Calculated properties

Formula  Symmetry  System  Method  Remark  Result
UO3  I41/amd  (001) surface  r2SCAN  -  surface ionization energy 8.19 eV
trigonal F35 N2 O1 P7  P3m1  -  r²SCAN+rVV10  -  net moment 0.00 μB/atom
tetragonal P1 Pd1 Yb1  I4<sub>1</sub>md  -  r2SCAN  -  energy of formation -1.22 eV/atom
monoclinic Al<sub>2</sub>O<sub>3</sub>(100) grown on mullite-type Bi<sub>2</sub>Al<sub>4</sub>O<sub>9</sub>(100)  -  -  r²SCAN+rVV10  -  work of separation 0.176 J/m²; shortest distance across 3.10 Å; interface dipole -0.115 eV
triclinic C<sub>7</sub>H<sub>8</sub>BBrO<sub>3</sub>  P-1  -  HSE06  -  calculated band gap 4.24 eV
SrZrO3  Pnma  (001) surface, ending in 2 O over O  r2SCAN  -  filled surface states above valence top 0.26 eV; tensile surface stress averaged over directions 1.4 N/m
monoclinic As2 Ba6 Pt1  C2/m  -  r²SCAN+rVV10  metallic, and in good metals electrons carry most of the heat  bulk over shear modulus 2.44; longitudinal sound speed 2.22 km/s; transverse sound speed 1.15 km/s; mean sound speed 1.28 km/s; Debye temperature 104 K; minimum lattice thermal conductivity 0.19 W/(m K)
cubic As7 Ga8 N1  F-43m  -  r2SCAN  -  interband ε2 (3 eV) 8.4; interband ε2 (5 eV) 18
tetragonal Ir1 Ni3 Pt4  I4/mmm  -  MACE-MPA-0 (machine-learned potential)  -  bulk modulus 243 GPa
Ca2La2Zn3  R-3m  -  r2SCAN  -  states at the Fermi level per eV per atom of its element (Ca 3d) 0.42; states at the Fermi level per eV per atom of its element (La 5d) 0.89; states at the Fermi level per eV per atom of its element (La 4f) 0.088; states at the Fermi level per eV per atom of its element (Zn 3d) 0.008
Hf(0001)/monolayer MoS<sub>2</sub> junction  -  -  r²SCAN+rVV10  -  unrelaxed work of separation 3.308 J/m²; spacing 1.769 Å; work function of the contact 4.566 eV; change of vacuum level on adding the sheet 0.370 eV
CdBe3Se3Te  R3m  -  HSE06  -  lowest optical phonon at the zone centre (negative if imaginary) 78.06 cm⁻¹
trigonal Ni3 Zn2 Zr1  P-3m1  -  r2SCAN  -  states at the Fermi level per eV per atom of its element (Zr 4d) 0.76; states at the Fermi level per eV per atom of its element (Ni 3d) 0.52; states at the Fermi level per eV per atom of its element (Zn 3d) 0.011
Rh/ZnSe(001) interface  -  -  r²SCAN with HSE06 band edges  this method failed a lab check: a barrier's change between two contacts on one III–V crystal; this method failed a lab check: a barrier's change between two nitrides or other such compounds on Si or Ge  electron barrier 1.70 eV; hole barrier 0.593 eV
NaLiAg2Sr2S4  Cm  -  r2SCAN  -  mean electronic relative permittivity 5.018; long-wavelength refractive index (mean over directions) 2.240
Sc4Pd3Cu  P4/mmm  -  r2SCAN  -  net moment 0.00 μB/atom